orthorhombic CsBr4Cl (Cmcm) | r²SCAN+rVV10 | total spin moment 0.00 μB/formula unit
orthorhombic GdCuSnSe2S (Cmcm) | r²SCAN | net moment 0.00 μB/formula unit
tetragonal Cs4Cu10Au5 (P4/n) | r²SCAN | total spin moment 0.00 μB/formula unit
tetragonal Cr2MoO9 (P4/mmm) | LDA (remark: another spin order may be lower) | magnetic moment 0.58 μB/formula unit